Computed values

tetragonal Hg2Zn5S7 (I-4m2) by LDA => unit cell volume (28 atoms) 559.8 Å³
Ta3NbRu2 (Amm2) by HSE06 => unit cell volume (12 atoms) 196.6 Å³
Hf3TiAl2C2 (P-3m1) by PBE => unit cell volume (16 atoms) 258.0 Å³
monoclinic Fr3At2IBr3Cl3 (Cm) by r²SCAN => unit cell volume 979.1 Å³, number of atoms in the cell 24, volume per atom 40.79 Å³
trigonal HfNbPtS6 (P3m1) by rev-vdW-DF2 => unit cell volume (Z = 1) 179.8 Å³, volume per atom 19.98 Å³
RbPbIrBr6 (P-31c) by r2SCAN+rVV10 => unit cell volume 630.4 Å³, number of atoms in the cell 18
rokühnite (FeCl2·2H2O) by r2SCAN+rVV10 => unit cell volume 214.9 Å³, number of atoms in the cell 18
zinc blende tin carbide (F-43m) by optB88-vdW => unit cell volume (8 atoms) 134.5 Å³